Simulation summary

r2SCAN+rVV10 shifted to the HSE06 gap run on C22H32CdN12O10 in P-1, no. 2 finished: RI at 589 nm (28° from the c axis) = 1.50, 589 nm refractive index along an indicatrix axis inclined at 45° to a = 1.88, refractive index at 589 nm in another direction 45° from the a axis = 1.97
r2SCAN+rVV10 shifted to the HSE06 gap run on K2MgSiTe4 in I-42m, no. 121 finished: RI at 589 nm (polarization ⊥ c) = 2.56, refractive index along the c axis at 589 nm = 2.79
r2SCAN+rVV10 shifted to the HSE06 gap run on C6H7N2NaO6 in P-1, no. 2 finished: refractive index at 589 nm in a direction 33° from the b axis = 1.50, RI at 589 nm (54° from the c axis) = 1.74, 589 nm refractive index along an indicatrix axis inclined at 7° to a = 1.79
r2SCAN+rVV10 shifted to the HSE06 gap run on C14H14BrNO5 in P2_1, no. 4 finished: RI at 589 nm (along b) = 1.63, 589 nm refractive index along an indicatrix axis inclined at 15° to a = 1.72, RI at 589 nm (11° from the c axis) = 1.89
r2SCAN shifted to the HSE06 gap run on O8PmSe2Tl in C2/m, no. 12 finished: RI at 589 nm (along b) = 1.72, 589 nm index of refraction with vibration direction approximately normal to (100) = 1.72, RI at 589 nm (6° from the c axis) = 1.76
r2SCAN+U shifted to the HSE06 gap run on MoNaO6Sr3 in C2/c, no. 15 finished: RI at 589 nm (45° from the c axis) = 1.71, RI at 589 nm (along b) = 1.90, 589 nm refractive index along an indicatrix axis inclined at 44° to a = 2.03
r2SCAN shifted to the HSE06 gap run on LaTiNbO6 in P-31c finished: RI at 589 nm (polarization ⊥ c) = 2.20, refractive index along the c axis at 589 nm = 2.10
r2SCAN shifted to the HSE06 gap run on AgO6PtTe in C2/c, no. 15 finished: RI at 589 nm (26° from the c axis) = 1.34, RI at 589 nm (along b) = 2.23, 589 nm refractive index along an indicatrix axis inclined at 20° to a = 1.68
r2SCAN+rVV10 shifted to the HSE06 gap run on Na2PuSbSe4 in P2/m finished: n(589 nm) nearly ⊥ ab = 2.86, RI at 589 nm (along b) = 3.32, 589 nm refractive index along an indicatrix axis inclined at 7° to a = 3.24
r2SCAN shifted to the HSE06 gap run on Gd3MnGaS7 in P63 finished: RI at 589 nm (polarization ⊥ c) = 2.65, refractive index along the c axis at 589 nm = 2.71
r2SCAN+rVV10 shifted to the HSE06 gap run on CsNpSeTe in R3m, no. 160 finished: RI at 589 nm (polarization ⊥ c) = 3.00, refractive index along the c axis at 589 nm = 2.47
r2SCAN+rVV10 shifted to the HSE06 gap run on Br4PtRb2 in I4/mmm, no. 139 finished: RI at 589 nm (polarization ⊥ c) = 1.91, refractive index along the c axis at 589 nm = 1.68